Calculated properties

Ba1 O5 Pt1 Sm2 (space group P4/mbm), vacant Pt site (VPt)
functional: r²SCAN with HSE06 band edges
remark: further charges may be stable; 4f levels left out
(+2/0) CTL above the VBM: 0.23 eV
(+2/0) CTL below the CBM: 3.67 eV
(0/-2) CTL above the VBM: 0.47 eV
(0/-2) CTL below the CBM: 3.43 eV

alumotantite (aluminum tantalate), vacant O site (VO), Wyckoff position 8d at (0.23, 0.19, 0.08)
functional: DD-RSH-CAM
remark: further charges may be stable
(+2/+1) CTL above the VBM: 4.67 eV
(+2/+1) CTL below the CBM: 1.50 eV
(+1/0) CTL above the VBM: 5.01 eV
(+1/0) CTL below the CBM: 1.16 eV

Pb$_5$ZrTi$_4$O$_{15}$ (PZT 20/80) (space group Cmm2), Tl atom occupying a Pb lattice site (TlPb), crystallographic site 2a located at 0, 0, 0
functional: DD-RSH-CAM
(+1/-1) CTL above the VBM: 0.98 eV
(+1/-1) CTL below the CBM: 2.94 eV

scheelite-type barium tungstate (space group I4$_1$/a), vacant W site (VW)
functional: r²SCAN with HSE06 band edges
(-1/-3) CTL above the VBM: 3.78 eV
(-1/-3) CTL below the CBM: 2.54 eV